DFT results

Within r2SCAN+U, Ba3MnNb2O9 (P-3m1) (at 300 K) is found to have a lattice thermal conductivity of 3.6 W/(m K), an isotopically pure lattice thermal conductivity of 3.7 W/(m K), a lattice thermal conductivity in 100 nm grains of 2.9 W/(m K), a lattice thermal diffusivity of 1.5 mm²/s, an isochoric heat capacity of 2.43 MJ/(m³ K) and a heat capacity weighted anharmonic linewidth percent of frequency of 2.9.
The (010) face of monoclinic cadmium zinc sulfide CdZn2S3 (Cc, No. 9) was studied in r2SCAN+rVV10, where its surface semilocal electron affinity equals 4.08 eV and its surface semilocal ionisation energy equals 6.25 eV.
Within r2SCAN, AlBN2 (R3m) (at 1.5 GPa) is found to have a lowest optical phonon at the zone centre (negative if imaginary) of 317.3 cm⁻¹, a mean lattice thermal conductivity at 300 K of 26.18 W/(m K), a lattice thermal conductivity across the c axis at 300 K of 20.53 W/(m K) and a mean lattice thermal conductivity at 300 K with a single isotope of each element of 26.46 W/(m K).
Within r2SCAN+rVV10 with HSE06 band edges, zinc-blende AlSb (110)/tetragonal Ga2AsP (112) [zincblende (110)] is found to have a valence offset (film less substrate) of 0.10 eV and a conduction offset (film less substrate) of -0.11 eV.